Simulation summary

| crystal | symmetry | case | theory | result |
|---|---|---|---|---|
| theta-Al2O3 | C2/m | O vacancy | HSE06 | E(2+/0) - E_VBM 3.30 eV; E_CBM - E(2+/0) 3.26 eV; E(0/1-) - E_VBM 6.51 eV; E_CBM - E(0/1-) 0.06 eV |
| Co2Se | No. 63 | - | r²SCAN+SOC | spin magnetization μ₀M 0.80 T |